First-principles data

Compound & Functional & Remark & Result \\
\hline
I-4 BPO4(100) on F-43m InSb(100) & r2SCAN+rVV10 & - & separation work 0.20 J m-2; minimum interfacial distance 2.68 angstrom; interfacial dipole shift -0.52 eV \\
tetragonal Zr$_3$GeO$_8$(101) with a hexagonal Cr$_2$AlC(0001) overlayer & r2SCAN+rVV10 & this method failed a lab check: work of separation & separation work 2.24 J m-2 \\
tetragonal Sr$_2$ZnN$_2$(001) with a rhombohedral YOF(0001) overlayer & r2SCAN+rVV10 & - & separation work 0.391 J m-2; minimum interfacial distance 2.61 angstrom; interfacial dipole shift 0.148 eV \\
hexagonal Zr$_2$N$_2$S(0001) with a tetragonal PbF$_4$(001) overlayer & r2SCAN+rVV10 & - & separation work 0.995 J m-2; minimum interfacial distance 1.93 angstrom; interfacial dipole shift 3.07 eV \\
cubic YN(100) with a tetragonal ZrH$_2$(101) overlayer & r2SCAN+rVV10 & this method failed a lab check: work of separation & separation work 1.08 J m-2 \\
Fm-3m Ag(100) on P212121 BaSiO3(001) & r2SCAN+rVV10 & this method failed a lab check: work of separation & separation work 0.550 J m-2 \\
monoclinic BaTi$_2$O$_5$(10$\bar{1}$) with a cubic BaSnO$_3$(110) overlayer & r2SCAN+rVV10 & - & separation work 2.11 J m-2; minimum interfacial distance 1.87 angstrom; interfacial dipole shift 0.168 eV \\
NbN(001)–Co(0001) interface & r2SCAN+rVV10 & - & ideal work of separation (W$_{sep}$) 2.60 J m-2; W$_{ad}$ (capped at 2γ_metal) 2.60 J m-2; equilibrium wetting angle θ$_{eq}$ 88.9 degrees; equilibrium interface separation d$_{eq}$ 2.24 angstrom \\
tetragonal Ga$_2$AsP(100) [zincblende (110)] with a tetragonal CuInS$_2$(110) overlayer & r2SCAN+rVV10 & - & separation work 1.65 J m-2; minimum distance across the interface 2.24 angstrom; potential step due to the interface dipole 0.04 eV \\
Bi(0001) on BeO(10−10) (wurtzite structure) & r2SCAN+rVV10 & this method failed a lab check: a work of adhesion's change between two substrates & ideal work of separation (W$_{sep}$) 0.280 J m-2; W$_{ad}$ (capped at 2γ_metal) 0.284 J m-2; equilibrium wetting angle θ$_{eq}$ 95.0 degrees \\
CaTiO$_3$(100)–W(110) interface & r2SCAN+rVV10 & this method failed a lab check: a work of adhesion's change between two substrates & ideal work of separation (W$_{sep}$) 2.03 J m-2; W$_{ad}$ (capped at 2γ_metal) 2.03 J m-2; equilibrium wetting angle θ$_{eq}$ 119 degrees \\
NaF(001)–In(101) interface & r2SCAN+rVV10 & this method failed a lab check: a work of adhesion's change between two substrates & ideal work of separation (W$_{sep}$) 0.28 J m-2; W$_{ad}$ (capped at 2γ_metal) 0.28 J m-2; equilibrium wetting angle θ$_{eq}$ 117 degrees \\
cubic CoSi(110) with a rhombohedral LaCuO$_3$(11$\bar{2}$0) overlayer & r2SCAN+rVV10 & - & separation work 3.52 J m-2; minimum interfacial distance 1.63 angstrom; work function difference (LaCuO$_3$ minus CoSi) 0.994 eV \\
rhombohedral MgTiO$_3$(0001) with a rhombohedral PtCoO$_2$(0001) overlayer & r2SCAN+rVV10 & this method failed a lab check: work of separation & separation work 2.57 J m-2 \\
tetragonal FeF$_2$(001) with a cubic ZrN(100) overlayer & r2SCAN+rVV10 & this method failed a lab check: work of separation & separation work 1.99 J m-2 \\
P63/mmc MoTe2(0001) on Fm-3m Be2C(111) & r2SCAN+rVV10 & - & separation work 0.410 J m-2; minimum interfacial distance 3.18 angstrom; interfacial dipole shift 0.596 eV \\
cubic AlP(110) with a tetragonal TiAl$_3$(112) overlayer & r2SCAN+rVV10 & this method failed a lab check: work of separation & separation work 1.67 J m-2 \\
orthorhombic Sb$_2$S$_3$(100) with a rhombohedral BiFeO$_3$(11$\bar{2}$0) overlayer & r2SCAN+rVV10 & - & separation work 0.537 J m-2; minimum interfacial distance 2.05 angstrom; interfacial dipole shift 0.124 eV \\
cubic Sc$_2$O$_3$(110) with a cubic LiF(100) overlayer & r2SCAN+rVV10 & - & separation work 0.768 J m-2; minimum interfacial distance 1.91 angstrom; interfacial dipole shift -0.164 eV \\
cubic NaBr(100) with a cubic ErAuSn(100) overlayer & r2SCAN+rVV10 & - & separation work 0.358 J m-2; minimum interfacial distance 3.01 angstrom; interfacial dipole shift 1.34 eV \\
cubic GaAs(100) with an orthorhombic SrRuO$_3$(010) overlayer & r2SCAN+rVV10 & this method failed a lab check: work of separation & separation work 1.96 J m-2 \\
cubic PbTe(100) with an orthorhombic CdP$_2$(100) overlayer & r2SCAN+rVV10 & - & separation work 0.54 J m-2; minimum interfacial distance 2.79 angstrom; interfacial dipole shift 0.05 eV \\
Im-3m W(110) on P4/nmm LaOF(101) & r2SCAN+rVV10 & this method failed a lab check: work of separation & separation work 1.46 J m-2 \\
Pmc21 AlInN2(010) [wurtzite (10-10)] on I4/mmm Bi2O2Se(101), fit 3 & r2SCAN+rVV10 & - & separation work 0.973 J m-2; minimum interfacial distance 2.21 angstrom; interfacial dipole shift 0.765 eV \\
rhombohedral Tl$_2$O(0001) with a trigonal MgI$_2$(0001) overlayer & r2SCAN+rVV10 & - & separation work 0.226 J m-2; minimum interfacial distance 3.90 angstrom; interfacial dipole shift -0.160 eV \\
Fm-3m Au(111) on Pm-3m YAg(110), fit 2 & r2SCAN+rVV10 & - & separation work 3.03 J m-2; minimum interfacial distance 2.88 angstrom; work function difference (Au minus YAg) 1.80 eV \\
cubic ScNiBi(110) with a hexagonal VB$_2$(10$\bar{1}$2) overlayer & r2SCAN+rVV10 & this method failed a lab check: work of separation & separation work 3.17 J m-2 \\
trigonal AlPO$_4$(10$\bar{1}$0) with a tetragonal ZnSb$_2$O$_6$(101) overlayer & r2SCAN+rVV10 & - & separation work 1.08 J m-2; minimum interfacial distance 1.76 angstrom; interfacial dipole shift 1.11 eV \\
Fm-3m Cu(100) on P21/m ZrTe3(001) & r2SCAN+rVV10 & - & separation work 1.29 J m-2; minimum interfacial distance 2.56 angstrom; work function difference (Cu minus ZrTe$_3$) -0.326 eV \\
Rh(111) on In2O3(0001) (corundum structure) & r2SCAN+rVV10 & this method failed a lab check: a work of adhesion's change between two substrates & ideal work of separation (W$_{sep}$) 1.45 J m-2; W$_{ad}$ (capped at 2γ_metal) 1.45 J m-2; equilibrium wetting angle θ$_{eq}$ 117 degrees \\
Pnma ThS2(100) on P-4m2 AlInAs2(100) [zincblende (110)] & r2SCAN+rVV10 & - & separation work 0.50 J m-2; minimum interfacial distance 2.24 angstrom \\
cubic HfIr$_3$(110) with a W(110) [Im$\bar{3}$m] overlayer & r2SCAN+rVV10 & - & separation work 5.94 J m-2; minimum interfacial distance 2.52 angstrom; work function difference (W minus HfIr$_3$) 0.164 eV \\